r2SCAN run on luzonite-type In0.25Ga0.75P finished: hole effective mass in the Fröhlich model = 0.50 m_0, electron Fröhlich mass = 0.16 m_0